At the r2SCAN level, Cu2SiS3 (Fdd2) shows an E_hull of 10 meV/atom, an atomisation energy per atom of 4.10 eV per atom and a ρ_calc of 3.99 g/cm3. In experiments on Cu2SiS3 (tetragonal), the density is 3.63 g/cm³ (300 K, low-temperature allotrope). According to r2SCAN, BaAcBiO4 (Imma) has an E_hull of 128 meV/atom, an atomisation energy per atom of 5.25 eV per atom, a ρ_calc of 7.25 g/cm3 and a formation energy per atom including spin-orbit coupling of -2.433 eV per atom. According to r2SCAN+rVV10, Eu2IBr3 (P63mc) has an E_hull of 66 meV/atom, an atomisation energy per atom of 3.94 eV per atom, a ρ_calc of 5.00 g/cm3 and a formation energy per atom including spin-orbit coupling of -2.148 eV per atom. At the r2SCAN+U+rVV10 level, Ni(NO3)2·6H2O (P-1) shows an E_hull of 0.0 meV/atom and a ρ_calc of 2.19 g/cm3. In the lab, it shows a density of 2.05 g/cm³ (triclinic, 298 K). At the r2SCAN+U+rVV10 level, RbKFeCl4 (P21) shows an E_hull of 35 meV/atom and a ρ_calc of 2.59 g/cm3. According to r2SCAN, aluminum(III) oxide (Pm) has an E_hull of 114 meV/atom, an atomisation energy per atom of 6.34 eV per atom and a ρ_calc of 3.05 g/cm3. Experimentally, Al2O3 (phase not stated) has a cohesive energy of 6.33 eV per atom (atomization enthalpy at 298 K, from measured heats, thermochemical cycle) and a density of 3.98 g/cm³ (single crystal, whisker). According to r2SCAN+rVV10, Tl2BeSiTe4 (I-42m) has an E_hull of 10 meV/atom, an atomisation energy per atom of 3.23 eV per atom, a ρ_calc of 6.79 g/cm3 and a formation energy per atom including spin-orbit coupling of -0.264 eV per atom. At the r2SCAN+rVV10 level, bismuth diselenide (C2/m) shows an E_hull of 62 meV/atom, an atomisation energy per atom of 2.95 eV per atom, a ρ_calc of 6.73 g/cm3 and a formation energy per atom including spin-orbit coupling of -0.220 eV per atom.